crystal, symmetry, functional, result
Y2GaSi3, Imm2, r²SCAN, mean Bader atomic volume of yttrium 16.1 Å³; mean Bader atomic volume of gallium 20.7 Å³; mean Bader atomic volume of silicon 21.4 Å³
tetragonal ZrNbC2, "P4/mmm, #123", r²SCAN, mean Bader atomic volume of zirconium 10.8 Å³; mean Bader atomic volume of niobium 11.6 Å³; mean Bader atomic volume of carbon 13.0 Å³
rhombohedral Zr3NbV8, "R3m, #160", r²SCAN, mean Bader atomic volume of zirconium 16.2 Å³; mean Bader atomic volume of niobium 19.1 Å³; mean Bader atomic volume of vanadium 16.3 Å³
KHg2F7, Cmmm, r²SCAN, mean Bader atomic volume of potassium 22.9 Å³; mean Bader atomic volume of mercury 14.8 Å³; mean Bader atomic volume of fluorine 15.8 Å³
monoclinic Y3Pt4In2, "C2/m, #12", r²SCAN, mean Bader atomic volume of yttrium 15.5 Å³; mean Bader atomic volume of platinum 27.1 Å³; mean Bader atomic volume of indium 20.2 Å³
tetragonal Nb2RhZn, "P4/mmm, #123", r²SCAN, mean Bader atomic volume of niobium 14.8 Å³; mean Bader atomic volume of rhodium 19.1 Å³; mean Bader atomic volume of zinc 13.9 Å³
monoclinic Y3Ga3Al, "C2/m, #12", r²SCAN, mean Bader atomic volume of yttrium 17.8 Å³; mean Bader atomic volume of gallium 28.9 Å³; mean Bader atomic volume of aluminum 16.4 Å³
monoclinic MgSn(SO4)2, "C2/m, #12", r²SCAN, mean Bader atomic volume of magnesium 4.6 Å³; mean Bader atomic volume of tin 20.2 Å³; mean Bader atomic volume of sulfur 3.5 Å³; mean Bader atomic volume of oxygen 15.4 Å³
cubic MoCrMnGa, "F-43m, #216", r²SCAN, mean Bader atomic volume of molybdenum 17.9 Å³; mean Bader atomic volume of chromium 12.1 Å³; mean Bader atomic volume of manganese 12.0 Å³; mean Bader atomic volume of gallium 15.7 Å³
orthorhombic Cu2MnGeSe4, -, r²SCAN, mean Bader atomic volume of copper 15.3 Å³; mean Bader atomic volume of manganese 15.4 Å³; mean Bader atomic volume of germanium 16.3 Å³; mean Bader atomic volume of selenium 29.1 Å³
monoclinic Sr2IrSi2, "C2/m, #12", r²SCAN, mean Bader atomic volume of strontium 20.3 Å³; mean Bader atomic volume of iridium 28.2 Å³; mean Bader atomic volume of silicon 25.3 Å³
Sr2YInS5, Cmc21, r²SCAN, mean Bader atomic volume of strontium 18.9 Å³; mean Bader atomic volume of yttrium 14.5 Å³; mean Bader atomic volume of indium 17.1 Å³; mean Bader atomic volume of sulfur 30.2 Å³